DFT results

Formula; Space group; Method; Remark; Result
alumotantite (aluminum orthotantalate); -; r2SCAN meta-GGA; -; "cell volume 240.2 Å³; number of atoms in the cell 24"
NaCoS2; I-42d; GGA-PBE; -; cell volume (16 atoms) 317.0 Å³
GeIn2La3; #164; GGA-PBEsol; -; "cell volume 167.0 Å³; number of atoms in the cell 6; volume per atom 27.84 Å³"
Y2C3; I-43d; r2SCAN meta-GGA; -; cell volume (40 atoms) 559.1 Å³
B2V2Zn; #65; r2SCAN meta-GGA; -; cell volume (10 atoms) 99.90 Å³
Ag3In; #164; vdW-DF; -; cell volume (Z = 1) 84.55 Å³
spinel Co2FeO4; -; GGA-PBE; -; "cell volume 542.4 Å³; number of atoms in the cell 56"
BeMn4Se3Te2; #44; r2SCAN meta-GGA; not the ground state; "cell volume 528.4 Å³; number of formula units Z 2"
Ba3S4Sn; #123; GGA-PBEsol; -; "cell volume 241.0 Å³; number of atoms in the cell 8; volume per atom 30.12 Å³"
TiWSeS; P3m1; GGA-PBE; -; "cell volume 62.74 Å³; number of formula units Z 1"
Ba2CaSe4Sr; #65; HSE06 hybrid DFT; -; cell volume (16 atoms) 525.6 Å³
AgPo2Y; #74; PET-MAD-S 1.6 (machine-learned potential); -; "cell volume 1006 Å³; number of atoms in the cell 32"